First-principles data

Ti6WCo5 in Immm | DFT-r2SCAN | total magnetic moment 3.10 μB/formula unit
neptunium silver gold germanide Np₂AgAu₃Ge₄ in P-4m2, no. 115 | DFT-r2SCAN | net moment 0.00 μB per formula unit